DFT results

formula; symmetry; functional; unit cell volume (12 atoms) [Å³]; volume per atom [Å³]
ZrW2AlC2; P63/mmc, No. 194; PET-OMat-S (machine-learned potential); 158.3; 13.20